First-principles data

compound & symmetry & system & functional & remark & result \\
\hline
tetragonal Mg2HgZn2Se5 & I-4m2, no. 119 & valence-band holes & HSE06 with spin–orbit coupling & - & maximum S²σ/τ at 300 K 7.4 ×10¹⁰ W/(m K² s); maximum S²σ/τ at 600 K 19 ×10¹⁰ W/(m K² s); maximum S²σ/τ at 900 K 30 ×10¹⁰ W/(m K² s) \\
a-Hf0.65Ba0.35O1.65 & - & - & r2SCAN+rVV10 & a learned potential made the glass; this method failed its lab check; its conductivities tend to be low & thermal conductivity (Allen-Feldman, 300 K) 0.602 W/m-K; thermal diffusivity α at 300 K 0.281 mm²/s \\
β-sodium disulfide & P63/mmc, no. 194 & n-type conduction & r2SCAN with spin–orbit coupling & - & maximum S²σ/τ at 300 K 3.2 ×10¹⁰ W/(m K² s) \\
cubic lanthanum gallium garnet & Ia-3d, no. 230 & at 300 K & r2SCAN & - & isotopically pure lattice thermal conductivity 7.0 W/m-K; ρc_v 2.57 MJ/(m³ K); heat-capacity-weighted anharmonic linewidth-to-frequency ratio in percent 1.9; cubic anharmonic force as a percentage of the harmonic force at classical thermal displacements 16 \\
triclinic Na2VOF5 & P1, no. 1 & - & r2SCAN & - & effective mass of holes in a direction inclined at 19° to [111] 16 m_e; effective mass of holes in a direction inclined at 5° to [01−1] 25 m_e \\
tetragonal KRbCa2AsSb & P4mm, no. 99 & - & r2SCAN & without LO-TO splitting & maximum zone-center phonon frequency (no LO-TO splitting) 213 cm-1 \\
tetragonal W5Ru3 & P-4m2, no. 115 & - & PET-MAD-S 1.6 (machine-learned potential) & - & bulk modulus B 293 GPa \\
monoclinic Ba2CaAl2P4 & C2/m, no. 12 & at 600 K & r2SCAN+rVV10 & - & a-axis lattice thermal conductivity of a single 100 nm grain 1.3 W/m-K; b-axis lattice thermal conductivity of a single 100 nm grain 2.3 W/m-K; single-grain lattice thermal conductivity κl (c axis, 100 nm grain) 0.94 W/m-K \\
triclinic C2H8ClN5O & P-1, no. 2 & - & r2SCAN+rVV10 & - & E_above_hull 189 meV atom⁻¹; cohesive energy Ec 4.00 eV/atom; crystal density 1.63 g/cc \\
cubic titanium phosphide & Fm-3m, no. 225 & - & optB88-vdW & without LO-TO splitting & maximum zone-center phonon frequency (no LO-TO splitting) 338 cm-1 \\
tetragonal Hf4Co4Ge7 & I4/mmm, no. 139 & - & r2SCAN & - & 4p orbital population per Ge atom (occupied states) 2.9; mean energy of the filled germanium 4p states measured from the Fermi level -4.12 eV \\
triclinic C16H20CuMo6N6O22 & P-1, no. 2 & - & r2SCAN+rVV10 & - & spin splitting between the valence band edges 0.63 eV; opposite-spin conduction band edge above the CBM 0.80 eV \\
monoclinic Sc3CuGe3 & C2/m, no. 12 & - & r2SCAN & - & bulk modulus B 103 GPa \\
3R-molybdenum sulfide selenide & R3m, no. 160 & Cr_{Mo} defect, in the growth that favours it most & r2SCAN+rVV10 with HSE06 band edges & - & defect formation energy with EF halfway between the VBM and CBM 0.92 eV \\
tetragonal AgIn2AsS2 & I-4m2, no. 119 & - & HSE06 with spin–orbit coupling & - & thermopower S (undoped, T = 600 K) -446 uV/K; thermopower S (undoped, T = 900 K) -298 uV/K \\
c-boron phosphide & - & P_{i} defect & r2SCAN with HSE06 band edges & - & transition level ε(0/+) measured from the VBM 0.57 eV; transition level ε(0/+) measured down from the CBM 1.39 eV; transition level ε(−/0) measured from the VBM 1.24 eV; transition level ε(−/0) measured down from the CBM 0.72 eV \\